First-principles data

Within r²SCAN+rVV10, an amorphous solid of 43.1% SiO2, 56.9% PbO by moles (remark: a learned potential made the glass) is found to have a harmonic heat capacity (100 K) of 0.155 J/(g K), a harmonic heat capacity (150 K) of 0.203 J/(g K), a harmonic heat capacity (200 K) of 0.239 J/(g K), a harmonic heat capacity (250 K) of 0.267 J/(g K), a harmonic heat capacity (300 K) of 0.290 J/(g K) and a harmonic heat capacity (400 K) of 0.323 J/(g K). Within DFT (r2SCAN), Ge2 Pd1 Si1 Sr1 in I4mm, No. 107 is found to have a resistivity times mean free path along worst axis of 18.5 ×10⁻¹⁶ Ω m². Zn substituting for Nb in NbO in Pm-3m (1 in 12) was studied in DFT (PBEsol), where its density of states within about 0.4 eV of the Fermi level equals 0.378 states/eV per atom. At3 Te1 in C2/m, No. 12 was studied in r²SCAN+rVV10 shifted to the HSE06 gap, where its computed onset above band gap equals 0.30 eV, its onset of direct absorption at 10 per μm equals 2.03 eV and its efficiency of an ideal solar cell 0.5 μm thick by direct absorption equals 21.7 %.